Computed values

Within r²SCAN+rVV10, Au2TeS [Cm] is found to have a ratio of bulk modulus to shear modulus of 2.55, a longitudinal speed of sound of 2.23 km s⁻¹, a shear sound velocity of 1.13 km s⁻¹, a Debye sound velocity vD of 1.27 km s⁻¹, a T_Debye of 130 K and a κL,min of 0.30 W/m·K.